Compound & Symmetry & Theory & Remark & Result \\
\hline
ScZrN & Cm & DFT-r2SCAN & - & net moment 0.00 μB/formula unit \\
RhTi$_{5}$Sb$_{2}$ & #140 & r²SCAN+rVV10 & the magnetic order is undecided & magnetic moment per formula unit 0.00 μB \\
Al$_{3}$GaO$_{6}$ & #33 & DFT-r2SCAN & - & magnetic moment 0.00 μB per formula unit \\
VMn$_{3}$Ag$_{3}$Se$_{8}$ & #166 & HLE17 & - & magnetic moment per formula unit 13.01 μB \\
CuIn5Se4S4 & P-42m & r²SCAN+rVV10 & - & total magnetic moment 0.00 μB per formula unit \\
Al$_{2}$GaMn & #139 & PBEsol+SOC & other calculations of this phase find no net moment & net moment per formula unit 1.83 μB \\
Fe5CoPt4 & Pmmm & DFT-HSE06 & - & total spin moment 19.60 μB per formula unit \\
Sc$_{2}$GeN & #194 & r²SCAN+rVV10 & - & net moment 0.00 μB/formula unit \\
β-FeB & Pnma & PW91 & - & net magnetic moment 1.13 μB/formula unit \\
BaAl3Ge & I4mm & r²SCAN+rVV10 & - & total magnetic moment 0.00 μB per formula unit \\
Zr$_{2}$Se & #194 & DFT-r2SCAN & - & net magnetic moment 0.00 μB per formula unit \\
scandium(III) selenide (Sc$_{2}$Se$_{3}$) & #148 & DFT-PBEsol & - & net moment 0.00 μB/formula unit \\